compound  space group  functional  electronic heat capacity coefficient γ [mJ/(mol K²)]
Cr6RuPd  Pm-3  PBEsol+DMFT  30.416